compound  symmetry  theory  mass that the first step gives off as I [%]
AuI4Tl  C2/c, No. 15  r2SCAN+rVV10  14.0